Simulation summary

Task: estimate the r²SCAN result for ScGaNb2O8 (011) in P2.
Answer: surface energy γ 1.19 J/m2

Task: estimate the r²SCAN+rVV10 result for boron monophosphide (21-30) in P6_3mc.
Answer: surface energy γ 2.34 J/m2

Task: estimate the r²SCAN+U result for Rb2NaCoF6 (011) in Immm (terminated by a half-occupied layer of Na, with Rb beneath).
Answer: surface energy γ 0.50 J/m2

Task: estimate the r²SCAN result for TiO(SO4)·H2O (001) in P2_12_12_1 (O-terminated, with OH beneath).
Answer: surface energy γ 0.62 J/m2

Task: estimate the r²SCAN result for Ta2NbB2 (021) in Cmmm.
Answer: surface energy γ 3.40 J/m2

Task: estimate the r²SCAN result for K3SnTe3 (110) in C2/m.
Answer: surface energy γ 0.21 J/m2

Q: What does optB86b-vdW give for Sr4PbS5 (100) in I4/mmm (8.4 Å thick layer) (remark: doubtful: it includes the strain energy of another functional's geometry)?
A: The surface energy γ is 0.90 J/m2.

Task: estimate the r²SCAN result for CuRuO4 (131) in Cmmm.
Answer: surface energy γ 0.64 J/m2

Q: What does r²SCAN give for the (111) surface of ZrS in P4/nmm (ending in S over Zr)?
A: The surface energy γ is 0.87 J/m2.

Task: estimate the r²SCAN result for the (100) surface of Mg2OSe in Pmmn (ending in Mg2OSe over Mg2OSe).
Answer: surface energy γ 1.03 J/m2

Q: What does GGA-PBEsol give for the (010) surface of Ti5V3C2N2 in Cm (3.4 Å film)?
A: The surface energy γ is 2.64 J/m2.

Task: estimate the r²SCAN result for molybdenum(V) oxide (101) in I-4.
Answer: surface energy γ 0.79 J/m2

Task: estimate the HISS result for Sc6PAs5 (010) in C2/m (5.7 Å thick layer) (remark: doubtful: it includes the strain energy of another functional's geometry).
Answer: surface energy γ 1.63 J/m2

Task: estimate the GGA-PBEsol result for the (10-10) surface of LaNi2Ga in R-3m (12.0 Å film).
Answer: surface energy γ 1.66 J/m2

Q: What does r²SCAN give for Ca2LaTaO6 (112) in P-1?
A: The surface energy γ is 1.16 J/m2.

Task: estimate the RPBE result for the (013) surface of Y2Ni5Cu5 in Pmmm (no spin).
Answer: surface energy γ 1.44 J/m2